Computed values

Q: What does r2SCAN give for KSb(CO3)2 (space group C2/c)?
A: The field gradient Vzz (K) is -2.36 ×10²¹ V/m², the field gradient's asymmetry (K) is 0.27, the quadrupole coupling size (K) is 3.45 MHz, the highest NQR line (K) is 1.74 MHz, the field gradient Vzz (Sb) is -29.5 ×10²¹ V/m² and the field gradient's asymmetry (Sb) is 0.48.

Q: What does r2SCAN give for the orthorhombic PbZrO₃ (010) surface (top layer 2 O, then O)?
A: The surface energy is 1.13 J/m².

Q: What does HSE06 give for RbKO₂ (space group No. 15) (uniaxially strained by +0.75% along [001])?
A: The volume is 20.9 Å³ per atom.

Task: estimate the r2SCAN result for BaSrYNbO₆ (space group No. 216).
Answer: energy above hull 38 meV/atom, cohesive energy 6.50 eV/atom and density 5.63 g/cm³

Q: What does r2SCAN give for HfPN₃ (space group No. 15) (at a temperature of 300 K)?
A: The frequency below which heat is carried in 100 nm grains (50%) is 112 cm-1 and the frequency below which heat is carried in 100 nm grains (90%) is 412 cm-1.

Q: What does r2SCAN give for CaCoNi (space group No. 74)?
A: The permittivity at 633 nm (ε1) is -7.9 and the permittivity at 633 nm (ε2) is 20.

Q: What does r2SCAN give for SrTcO3 (space group Pnma)?
A: The bulk modulus is 187 GPa.

Q: What does r2SCAN give for Cr₄AuGaC₂ (space group No. 187)?
A: The states at the Fermi level per eV per atom of its element (Cr 3d) is 0.60, the states at the Fermi level per eV per atom of its element (Au 5d) is 0.15, the states at the Fermi level per eV per atom of its element (Ga 4s) is 0.011, the states at the Fermi level per eV per atom of its element (Ga 4p) is 0.12 and the states at the Fermi level per eV per atom of its element (C 2p) is 0.16.